First-principles data

With DFT (LDA), we obtain for SnMo3SeTe7 (#156) a unit-cell volume (12 atoms) of 294.0 Å³.

With DFT-PBEsol, we obtain for rock-salt SnAs a conventional cell volume of 187.0 Å³, a number of atoms in the cell of 8 and a volume per atom of 23.38 Å³.

With revPBE, we obtain for TaP (#187) a unit cell volume of 32.17 Å³ and a number of formula units Z of 1.

With DFT (LDA), we obtain for CdMgTe2 (#156) a conventional cell volume (4 atoms) of 129.6 Å³.

With vdW-DF-C09, we obtain for HfLi4Zn (#216) a unit cell volume (Z = 4) of 374.6 Å³.

With MACE-MPA-0 (machine-learned potential), we obtain for SmIr2Ge2 (#139) a unit-cell volume of 181.5 Å³ and a number of atoms in the cell of 10.

With SCAN, we obtain for D019 Ti3Sn (P63/mmc) a unit cell volume of 141.4 Å³, a number of atoms in the cell of 8 and a volume per atom of 17.67 Å³.

With optB88-vdW, we obtain for MoNi2 (Cmcm) a volume of the conventional unit cell of 147.7 Å³, a number of atoms in the cell of 12 and a volume per atom of 12.31 Å³.

With PET-OMat-S (machine-learned potential), we obtain for Ag2BiS3 (#14) a unit cell volume (24 atoms) of 599.6 Å³ and a volume per atom of 24.98 Å³.

With r2SCAN+U, we obtain for Fr3NiO2(O2)2 (#2) a cell volume of 494.4 Å³, a number of formula units Z of 2 and a volume per atom of 24.72 Å³.

With DFT-r2SCAN, we obtain for MgAgCl3 (#162) a conventional cell volume (10 atoms) of 229.8 Å³ and a volume per atom of 22.98 Å³.

With DFT-r2SCAN, we obtain for Li2TiP2 (#164) a unit cell volume of 77.30 Å³, a number of formula units Z of 1 and a volume per atom of 15.46 Å³.

With DFT-r2SCAN, we obtain for LaMn2Ga2 (#139) (remark: not the ground state) a conventional cell volume of 206.0 Å³, a number of formula units Z of 2 and a volume per atom of 20.60 Å³.

Calculations on In8Ga5Sn (#82) with DFT-r2SCAN yield a cell volume (28 atoms) of 679.6 Å³ and a volume per atom of 24.27 Å³.

With PET-OMat-S (machine-learned potential), we obtain for Ca2Rh3Pt (#166) a cell volume V (hexagonal axes) of 328.4 Å³ and a number of atoms in the cell of 18.

With DFT-HSE06, we obtain for Na2PtH4 (#123) a volume of the conventional unit cell (Z = 1) of 90.09 Å³.

Calculations on Ba2ScAuO6 (#225) with DFT-r2SCAN yield a cell volume V of 549.0 Å³ and a number of formula units Z of 4.

Calculations on BaLa2ZnO5 (#140) with revPBE+D3 yield a cell volume (36 atoms) of 550.1 Å³.

Calculations on MgRu2B2 (#127) with DFT-r2SCAN yield a conventional cell volume of 105.8 Å³ and a number of formula units Z of 2.

With rev-vdW-DF2, we obtain for H2Mn2O3 (P-3m1) (remark: not the ground state) a unit-cell volume (Z = 1) of 67.63 Å³ and a volume per atom of 9.661 Å³.

Calculations on LaAu3Al3 (#59) with PET-OMat-S (machine-learned potential) yield a volume of the conventional unit cell of 276.6 Å³ and a number of formula units Z of 2.

With PET-OMat-S+D3(BJ) (machine-learned potential), we obtain for GeCrTe3 (#148) a volume of the unit cell (hexagonal axes) of 792.9 Å³, a number of formula units Z of 6 and a volume per atom of 26.43 Å³.

Calculations on MgCdTeSe (P4/mmm) with PET-OMat-S (machine-learned potential) yield a cell volume of 101.2 Å³ and a number of formula units Z of 1.

Calculations on LiCaP (#194) with PBEsol+D3 yield a unit cell volume (Z = 2) of 109.8 Å³.

With mBEEF, we obtain for TaPt2Cu (#123) a volume of the unit cell of 57.42 Å³ and a number of formula units Z of 1.

Calculations on TiTa3B4 (#25) with DFT-r2SCAN yield a unit cell volume of 88.32 Å³, a number of formula units Z of 1 and a volume per atom of 11.04 Å³.

Calculations on AgMg2GaO4 (#121) with HISS yield a unit-cell volume of 200.1 Å³ and a number of atoms in the cell of 16.

With SevenNet-0 (machine-learned potential), we obtain for Mg2Ge2P3As (#6) a volume of the unit cell of 376.9 Å³ and a number of formula units Z of 2.

With DFT-r2SCAN, we obtain for Be12SiB6 (Pmm2) a volume of the conventional unit cell (19 atoms) of 150.1 Å³.

Calculations on BaTiSi3O9 (P-6c2) with revTPSS yield a unit cell volume of 380.0 Å³ and a number of formula units Z of 2.

Calculations on InAlN2 (#166) with DFT-PBEsol yield a unit cell volume (hexagonal axes) of 125.0 Å³ and a number of formula units Z of 3.

Calculations on TiV2O4 (#227) with r2SCAN+rVV10 yield a unit cell volume (56 atoms) of 602.6 Å³.